Simulation summary

Calculations on Co3(BO3)2 [P21212] with r2SCAN+U yield a S_vib at 50 K of 7 J/(mol K), a S_vib at 100 K of 36 J/(mol K), a S_vib at 200 K of 109 J/(mol K), a S_vib at 298 K of 174 J/(mol K), a S_vib at 600 K of 322 J/(mol K) and a S_vib at 1000 K of 450 J/(mol K).

Calculations on Al2TeO6 [P42/mnm] with DFT-r2SCAN yield a S_vib at 50 K of 1.8 J/(mol K), a S_vib at 100 K of 14.4 J/(mol K), a S_vib at 200 K of 58.5 J/(mol K), a S_vib at 298 K of 108.9 J/(mol K), a S_vib at 600 K of 231.3 J/(mol K) and a S_vib at 1000 K of 337.5 J/(mol K).

With DFT-r2SCAN, we obtain for Mo2CoB2 [Immm] a S_vib at 50 K of 2.0 J/(mol K), a S_vib at 100 K of 16.5 J/(mol K), a S_vib at 200 K of 55.5 J/(mol K), a S_vib at 298 K of 90.0 J/(mol K), a S_vib at 600 K of 165.5 J/(mol K) and a S_vib at 1000 K of 226.0 J/(mol K).

Calculations on Ba2SrSi6O12N2 [P-3] with DFT-r2SCAN yield a S_vib at 50 K of 32 J/(mol K), a S_vib at 100 K of 110 J/(mol K), a S_vib at 200 K of 267 J/(mol K), a S_vib at 298 K of 398 J/(mol K), a S_vib at 600 K of 706 J/(mol K) and a S_vib at 1000 K of 973 J/(mol K).

With DFT-r2SCAN, we obtain for CuWO3F2 [P21/m] a S_vib at 50 K of 13.3 J/(mol K), a S_vib at 100 K of 42.7 J/(mol K), a S_vib at 200 K of 102.9 J/(mol K), a S_vib at 298 K of 152.6 J/(mol K), a S_vib at 600 K of 256.9 J/(mol K) and a S_vib at 1000 K of 341.6 J/(mol K).

Calculations on AuScO2 [R-3m] with DFT-r2SCAN yield a S_vib at 50 K of 12.8 J/(mol K), a S_vib at 100 K of 32.8 J/(mol K), a S_vib at 200 K of 68.4 J/(mol K), a S_vib at 298 K of 97.6 J/(mol K), a S_vib at 600 K of 159.2 J/(mol K) and a S_vib at 1000 K of 208.0 J/(mol K).

With r2SCAN+rVV10, we obtain for MnFeSe2 [P-4m2] a S_vib at 50 K of 18.8 J/(mol K), a S_vib at 100 K of 51.2 J/(mol K), a S_vib at 200 K of 104.8 J/(mol K), a S_vib at 298 K of 141.2 J/(mol K), a S_vib at 600 K of 208.4 J/(mol K) and a S_vib at 1000 K of 259.2 J/(mol K).

With DFT-r2SCAN, we obtain for purple plague (AuAl2) [Fm-3m] a S_vib at 50 K of 9.0 J/(mol K), a S_vib at 100 K of 27.6 J/(mol K), a S_vib at 200 K of 63.3 J/(mol K), a S_vib at 298 K of 89.1 J/(mol K), a S_vib at 600 K of 138.9 J/(mol K) and a S_vib at 1000 K of 176.7 J/(mol K).

Calculations on SrSn4Se8 [R-3m] with r2SCAN+rVV10 yield a S_vib at 50 K of 91 J/(mol K), a S_vib at 100 K of 231 J/(mol K), a S_vib at 200 K of 426 J/(mol K), a S_vib at 298 K of 550 J/(mol K), a S_vib at 600 K of 774 J/(mol K) and a S_vib at 1000 K of 937 J/(mol K).

With DFT-r2SCAN, we obtain for FrOs2O6 [Fd-3m] a S_vib at 50 K of 28.8 J/(mol K), a S_vib at 100 K of 71.1 J/(mol K), a S_vib at 200 K of 149.4 J/(mol K), a S_vib at 298 K of 213.3 J/(mol K), a S_vib at 600 K of 350.1 J/(mol K) and a S_vib at 1000 K of 459.9 J/(mol K).

Calculations on Rb2(N3)I [P4/mbm] with r2SCAN+rVV10 yield a S_vib at 50 K of 43.8 J/(mol K), a S_vib at 100 K of 101.4 J/(mol K), a S_vib at 200 K of 175.2 J/(mol K), a S_vib at 298 K of 222.6 J/(mol K), a S_vib at 600 K of 312.0 J/(mol K) and a S_vib at 1000 K of 382.8 J/(mol K).

With r2SCAN+rVV10, we obtain for K2VAs2 [Ibam] a S_vib at 50 K of 28.0 J/(mol K), a S_vib at 100 K of 75.5 J/(mol K), a S_vib at 200 K of 145.5 J/(mol K), a S_vib at 298 K of 191.5 J/(mol K), a S_vib at 600 K of 276.5 J/(mol K) and a S_vib at 1000 K of 339.5 J/(mol K).

With r2SCAN+rVV10, we obtain for Ba2CuO2Br [R-3m] a S_vib at 50 K of 35.4 J/(mol K), a S_vib at 100 K of 88.2 J/(mol K), a S_vib at 200 K of 163.2 J/(mol K), a S_vib at 298 K of 214.8 J/(mol K), a S_vib at 600 K of 313.2 J/(mol K) and a S_vib at 1000 K of 387.6 J/(mol K).

Calculations on WF5 [C2/c] with r2SCAN+U+rVV10 yield a S_vib at 50 K of 25.2 J/(mol K), a S_vib at 100 K of 62.4 J/(mol K), a S_vib at 200 K of 122.4 J/(mol K), a S_vib at 298 K of 168.0 J/(mol K), a S_vib at 600 K of 260.4 J/(mol K) and a S_vib at 1000 K of 334.2 J/(mol K).

Calculations on Ag2ZnF8 [P21/c] with DFT-r2SCAN yield a S_vib at 50 K of 33 J/(mol K), a S_vib at 100 K of 96 J/(mol K), a S_vib at 200 K of 209 J/(mol K), a S_vib at 298 K of 295 J/(mol K), a S_vib at 600 K of 470 J/(mol K) and a S_vib at 1000 K of 605 J/(mol K).

Calculations on NaFeMo2O8 [C2/c] with r2SCAN+U yield a S_vib at 50 K of 25 J/(mol K), a S_vib at 100 K of 79 J/(mol K), a S_vib at 200 K of 184 J/(mol K), a S_vib at 298 K of 266 J/(mol K), a S_vib at 600 K of 442 J/(mol K) and a S_vib at 1000 K of 586 J/(mol K).

With r2SCAN+rVV10, we obtain for gamma-InSe a S_vib at 50 K of 15.4 J/(mol K), a S_vib at 100 K of 35.4 J/(mol K), a S_vib at 200 K of 64.4 J/(mol K), a S_vib at 298 K of 83.0 J/(mol K), a S_vib at 600 K of 117.2 J/(mol K) and a S_vib at 1000 K of 142.4 J/(mol K). In experiments on InSe (R3m), the standard entropy is 81.6 J/(mol K) (rhombohedral, 298 K).

With r2SCAN+rVV10, we obtain for C7H7CoNO6 [C2/c] a S_vib at 50 K of 22 J/(mol K), a S_vib at 100 K of 70 J/(mol K), a S_vib at 200 K of 169 J/(mol K), a S_vib at 298 K of 253 J/(mol K), a S_vib at 600 K of 469 J/(mol K) and a S_vib at 1000 K of 678 J/(mol K).

With DFT-r2SCAN, we obtain for TlMoO2(PO4) [Fddd] a S_vib at 50 K of 36.9 J/(mol K), a S_vib at 100 K of 80.1 J/(mol K), a S_vib at 200 K of 153.0 J/(mol K), a S_vib at 298 K of 210.6 J/(mol K), a S_vib at 600 K of 335.7 J/(mol K) and a S_vib at 1000 K of 441.0 J/(mol K).

With DFT-r2SCAN, we obtain for BaPdF4 [I4/mcm] a S_vib at 50 K of 23.4 J/(mol K), a S_vib at 100 K of 63.6 J/(mol K), a S_vib at 200 K of 131.4 J/(mol K), a S_vib at 298 K of 181.2 J/(mol K), a S_vib at 600 K of 278.4 J/(mol K) and a S_vib at 1000 K of 353.4 J/(mol K).

Calculations on CsMnAs [P4/nmm] with r2SCAN+rVV10 yield a S_vib at 50 K of 20.4 J/(mol K), a S_vib at 100 K of 51.9 J/(mol K), a S_vib at 200 K of 96.3 J/(mol K), a S_vib at 298 K of 124.5 J/(mol K), a S_vib at 600 K of 175.8 J/(mol K) and a S_vib at 1000 K of 213.9 J/(mol K).

With DFT-r2SCAN, we obtain for MgCo2S4 [Fd-3m] a S_vib at 50 K of 5.6 J/(mol K), a S_vib at 100 K of 29.4 J/(mol K), a S_vib at 200 K of 94.5 J/(mol K), a S_vib at 298 K of 149.8 J/(mol K), a S_vib at 600 K of 261.8 J/(mol K) and a S_vib at 1000 K of 348.6 J/(mol K).

With DFT-r2SCAN, we obtain for pyrite-type MgSe2 a S_vib at 50 K of 10.2 J/(mol K), a S_vib at 100 K of 33.6 J/(mol K), a S_vib at 200 K of 73.2 J/(mol K), a S_vib at 298 K of 100.2 J/(mol K), a S_vib at 600 K of 150.9 J/(mol K) and a S_vib at 1000 K of 188.7 J/(mol K).

With DFT-r2SCAN, we obtain for ordered AgAlSe1.5S0.5 [C2] a S_vib at 50 K of 26.8 J/(mol K), a S_vib at 100 K of 60.0 J/(mol K), a S_vib at 200 K of 110.0 J/(mol K), a S_vib at 298 K of 145.2 J/(mol K), a S_vib at 600 K of 211.2 J/(mol K) and a S_vib at 1000 K of 261.6 J/(mol K).